DFT results

With HSE06, we obtain for a random alloy of InxGa1−xP (x = 0.369) (F-43m) an energy gap E_g from the VBM to the CB valley at k ≈ (0.85, 0, 0) of 2.30 eV, an energy separation between the VBM and the lowest conduction band at the L point of 2.35 eV and an energy gap E_g from the VBM to the CB valley at k ≈ (0.39, 0.39, 0.39) of 2.41 eV.